DFT results

When orthorhombic CsNpWO6 [Imma] is calculated with r2SCAN, the total magnetic moment per atom is 0.22 μ_B/atom. When cubic Ca2Rh [Fm-3m] is calculated with r2SCAN (remark: without LO-TO splitting), the highest phonon wavenumber at q = 0 (without LO–TO splitting) is 199 cm-1. We ran PBEsol on Mg4Rh3Cu [I4/mmm] and found that its theoretical band gap E_g is 0.00 eV. When Fe0.68B0.23Si0.09 metallic glass is calculated with r2SCAN (remark: a learned potential made the glass), the mass density (ρ) is 6.944 g/cm³, the mean coordination number ⟨r⟩ is 11.92, the average bond distance is 2.441 angstrom and the ΔE_f is -0.049 eV atom⁻¹. When the monoclinic Zr4RuSi4 (11-2) surface [C2/m] is calculated with r2SCAN, the specific surface energy is 1.99 J/m2. When L10 AuCu (under uniaxial strain of +2% in the [100] direction) is calculated with AM05 (remark: doubtful), the E(ε) − E(0) is 2.089 meV/atom. When monoclinic Na4MgTeO6 [C2] is calculated with r2SCAN, the mean Bader charge on sodium atoms is 0.86 e, the mean Bader charge on magnesium atoms is 1.75 e, the mean Bader charge on tellurium atoms is 3.32 e and the mean Bader charge on oxygen atoms is -1.42 e. We ran r2SCAN on rhombohedral La4Ti3O12 [R-3] (+2.25% biaxial (0001) strain at constant perpendicular cell length) and found that its average nearest-neighbor distance ⟨d_NN⟩ is 2.040 angstrom, its min. La–1NN distance is 2.446 angstrom and its distance from La to its farthest first-shell neighbor is 2.842 angstrom. We ran r²SCAN with HSE06 band edges on O on N's site in beta-Ge3N4 [P63/m] (site 2c at 1/3 2/3 0.25) and found that its free-to-bound emission linewidth at 300 K (hole capture in charge state -1) is 0.58 eV. We ran r²SCAN+rVV10 on orthorhombic PdSeS [P212121] and found that its shear modulus is 24 GPa and its Young's modulus is 62 GPa. We ran r²SCAN+rVV10 on Ba2CeMg2Bi4 [C2/m] and found that its mean Bader charge on barium atoms is 1.29 e, its mean Bader charge on cerium atoms is 1.46 e, its mean Bader charge on magnesium atoms is 1.48 e and its mean Bader charge on bismuth atoms is -1.75 e. When tetragonal K2MgBr2I2 [I4/mmm] is calculated with LDA, the max. Γ phonon freq. (computed cell) is 255.9 cm-1. We ran r2SCAN on the orthorhombic ZnIn2TiO6 (001) surface [Pmmn] and found that its specific surface energy is 0.88 J/m2. When N_C in monoclinic Y4C7 [P21/c] (4e site (0.21, 0.12, 0.95)) is calculated with HSE06, the charge-state transition level (+/0) referenced to the VBM is 1.17 eV and the charge-state transition level (+/0) under the CBM is 0.01 eV. We ran r2SCAN on cubic FeZn3 [Pm-3m] and found that its imaginary part of the dielectric constant due to interband transitions at 0.5 eV is 15, its imaginary part of the dielectric constant due to interband transitions at 0.75 eV is 5.9, its imaginary part of the dielectric constant due to interband transitions at 1 eV is 7.7, its imaginary part of the dielectric constant due to interband transitions at 1.25 eV is 8.1, its imaginary part of the dielectric constant due to interband transitions at 1.5 eV is 9.0 and its imaginary part of the dielectric constant due to interband transitions at 2 eV is 16. When famatinite Cu3SbS4 is calculated with r²SCAN with spin–orbit coupling (remark: The undoped crystal's own electrons and holes change the coefficient by 10 μV/K or more up to 10²¹ per cm³ at 300 K, up to 10²¹ at 600 K and up to 10²¹ at 900 K, and the second set's often at heavier doping and lower temperature too. Those values hang on the overlap, and on giving electrons and holes the same relaxation time. r2SCAN can close a real gap. HSE06 gives these bands a gap of 0.43 eV), the thermopower of the undoped material at 300 K assuming DOS-proportional scattering is -10 μV/K, the thermopower of the undoped material at 600 K assuming DOS-proportional scattering is -8 μV/K and the thermopower of the undoped material at 900 K assuming DOS-proportional scattering is -1 μV/K.